Calculated properties

rhombohedral HoBiSe$_{3}$ (R3m); r2SCAN+rVV10; volume of the unit cell (hexagonal axes) 423.4 Å³; number of formula units Z 3
trigonal SnGe$_{2}$SeTe$_{2}$ (P3m1); PET-MAD-S 1.6 (machine-learned potential); volume of the unit cell 169.7 Å³; number of atoms in the cell 6
tetragonal PrOCl (P4/nmm); SevenNet-0 (machine-learned potential); volume of the unit cell (Z = 2) 116.4 Å³
orthorhombic Cd$_{2}$HgSTe$_{2}$ (Imm2); r2SCAN; volume of the unit cell (12 atoms) 383.1 Å³; volume per atom 31.92 Å³
hexagonal Sm$_{3}$Hg$_{5}$In (P6$_{3}$/mcm); r2SCAN; volume of the unit cell (18 atoms) 452.2 Å³
Y2Zn2TaN5 (P1); r2SCAN; volume of the unit cell (60 atoms) 804.0 Å³
rhombohedral BaRhIrCu (R3m); r2SCAN; volume of the unit cell (hexagonal axes) 272.3 Å³; number of formula units Z 3
triclinic U$_{3}$N$_{5}$ (P-1); r2SCAN; volume of the unit cell 457.6 Å³; number of formula units Z 4
BaGeAs2O8 (C2/m); PET-OMAD-S+D3(BJ) (machine-learned potential); volume of the unit cell (24 atoms) 328.3 Å³; volume per atom 13.68 Å³
FePd3Au (Cmcm); r2SCAN+rVV10; volume of the unit cell 296.1 Å³; number of atoms in the cell 20
trigonal BaSrPt$_{2}$As$_{2}$ (P-3m1); optB88-vdW; volume of the unit cell 151.0 Å³; number of formula units Z 1
Sc4MgZnO8 (F-43m); rigid-ion Morse (force field); volume of the unit cell 667.8 Å³; number of formula units Z 4
tetragonal NbMoPd (P4/nmm); TM; volume of the unit cell (Z = 2) 96.27 Å³; volume per atom 16.05 Å³
B2 IrAl (Pm-3m); LDA; volume of the unit cell (Z = 1) 26.17 Å³
TiO2(B) (C2/m); Buckingham (force field); volume of the unit cell 286.5 Å³; number of formula units Z 8
cubic LaRhSi (P2$_{1}$3); MACE-MPA-0 (machine-learned potential); volume of the unit cell (12 atoms) 267.8 Å³